Calculated properties

With r²SCAN, we obtain for Ca₂GeO₁₀PbZr₂ (space group P1, triclinic) a mean electron effective mass of 0.83 m_e.

Calculations on cubic Cl₃CsSn with r2SCAN+rVV10 yield a mean electron effective mass of 0.33 m_e.

Calculations on I₈MgMn₃ (space group R3̄m, rhombohedral) with r2SCAN+U+rVV10 yield a mean electron effective mass of 1.40 m_e.

With r2SCAN+rVV10, we obtain for O₈S₂Ti (space group C2/m, monoclinic) a mean electron effective mass of 12.00 m_e.

With r²SCAN, we obtain for Ba₃O₁₅Ta₄Zr (space group P4/mbm, tetragonal) a mean electron effective mass of 0.92 m_e.

Calculations on F₆InRh (space group R3̄, rhombohedral) with MS2 yield a mean electron effective mass of 1.46 m_e.

Calculations on C₁₄H₁₀CdN₆S₂ (space group P1̄, triclinic) with r2SCAN+rVV10 yield a mean electron effective mass of 2.90 m_e.

With r²SCAN, we obtain for Hg₂MgSe₆Zn₃ (space group Pmm2, orthorhombic) a mean electron effective mass of 0.09 m_e.

Calculations on alpha-Li₄O₈P₂Zn with r²SCAN yield a mean electron effective mass of 0.64 m_e.

Calculations on Pt₂S₈SnTi (space group C2/m, monoclinic) with GGA-PBEsol yield a mean electron effective mass of 0.36 m_e.

Calculations on C₆FI₂N₃O₆ (space group C2, monoclinic) (under 1 GPa pressure) with r2SCAN+D4 (remark: doubtful) yield a mean electron effective mass of 4.21 m_e.

Calculations on beta-AgCuO₄P with r²SCAN yield a mean electron effective mass of 38.00 m_e.